DFT results

Compound  Symmetry  Method  Static index of refraction (electronic only)  Optical permittivity ε$_{opt}$  n(589 nm)  Abbe coefficient  Photon energy at which the direct absorption coefficient reaches 1 μm⁻¹ [eV]  Theoretical onset energy in excess of the band gap E$_{g}$ [eV]
Ba$_{2}$AmTiO$_{6}$  Fm$\bar{3}$m, cubic  r2SCAN shifted to the HSE06 gap  2.17  4.72  2.25  19  2.92  0.27